Simulation summary

We ran a search for surface states (r2SCAN) on BaPt2S3 in P41212 (remark: may differ on a face or cut of like energy) and found that its theoretical energy range of the band gap covered by surface states is 1.25 eV.